Within PET-MAD-S 1.6+D3(BJ) (machine-learned potential), a 2D sheet of HfSSe (P3m1) (2 layers) is found to have a cleaving energy of 0.35 J/m².
As4Se2S3 (P2_1/m) was studied in r2SCAN+D4, where its calculated energy gap equals 1.80 eV.